First-principles data

| Compound | Space group | Functional | Remark | Computed Eb of the optical-gap exciton [eV] |
|---|---|---|---|---|
| InTeS | P21/c | the Wannier-Mott model (on r2SCAN's masses and permittivity) | by the Wannier-Mott model | 0.05 |